| Compound | Symmetry | Case | Functional | Remark | Result |
|---|---|---|---|---|---|
| B2 HfCo | - | - | PBEsol+DMFT at 600 K with a fixed double counting, paramagnetic | - | DMFT gap in the paramagnetic phase 0.0 eV; DMFT mass enhancement 1/Z 1.73; DMFT electronic specific heat coefficient per formula unit 8.7 mJ/(mol K²); largest equal-time local moment ⟨m_z²⟩^(1/2) from dynamical mean-field theory (DMFT) 1.49 μ_B; largest screened local moment along one axis from paramagnetic DMFT 0.49 μ_B |
| BaSr3SeTe3 | Amm2 | under biaxial strain of +2% in the (010) plane, other dimensions fixed | DFT (LDA) | - | hole eff. mass (directional harmonic avg.) 0.380 mₑ |
| Cd3HgSeS3 | P1 | - | Stillinger-Weber (force field) | - | incompressibility 60 GPa |
| TlBa2Sr2V3O12 | I41/acd | temperature: 300 | Boltzmann equation in PBEsol | - | average phonon thermal conductivity at 300 K from Boltzmann transport with the PBEsol functional 0.89 W/mK; lowest directional κL at 300 K from the PBEsol phonon Boltzmann transport equation 0.82 W/mK; lattice thermal conductivity anisotropy κ_max/κ_min at 300 K (PBEsol, BTE) 1.12; mean frequency-normalised phonon broadening at 300 K from Boltzmann transport with the PBEsol functional 4.16 %; coherence fraction κC/κL at 300 K (PBEsol, BTE) 50.45 % |
| BaAl2Ge2O8 | C2/c | - | DFT-r2SCAN | - | formation energy relative to the convex hull 8 meV/atom; cohesive energy Ec 5.74 eV per atom; ρ_calc 3.89 g/cm^3 |
| MgCuP | Pnma | nickel-on-magnesium substitution, under the most favorable growth conditions for the defect | r²SCAN with HSE06 band edges | further charges may be stable | defect formation energy ΔHD,q (q = 0, EF = EV) 1.35 eV; defect formation energy ΔHD,q (q = -1, EF = EV) 1.49 eV; defect formation energy ΔHD,q (q = -2, EF = EV) 2.00 eV |
| TaMnRuSi | F-43m | - | DFT-r2SCAN | - | theoretical band gap 0.00 eV |
| CdZnTe2 | Pmm2 | under biaxial strain of +2% in the (001) plane, other dimensions fixed | bond-order (force field) | - | min. optical phonon freq. at Γ (imag. as negative) 35.70 cm-1 |
| Be2Sn2AsP3 | C2 | - | DFT-r2SCAN | - | largest linear electro-optic coefficient 1.29 pm/V; maximum electro-optic figure of merit n³r 43.3 pm/V; maximum n³r/ε with ε along the applied field 3.56 pm/V |
| FeSe2O5 | C2/c | - | r²SCAN+U | - | Néel transition temperature 8.1 K; molecular-field ordering temperature 13 K; Curie-Weiss temperature θCW -9.1 K; magnon bandwidth W 1.9 meV; spin-wave velocity along the fastest direction 1.1 km/s; minimum magnon velocity v_min 0.17 km/s |
| antiperovskite Co3InN | - | (211) face | DFT-r2SCAN | - | surface energy γ 1.64 J m⁻² |
| La2Rh3Au4 | Fmmm | - | DFT-r2SCAN | - | closest Rh–Rh contact distance 2.70 Å; closest Au–Au contact distance 2.79 Å; minimum lanthanum–gold bond distance d_min 3.17 Å |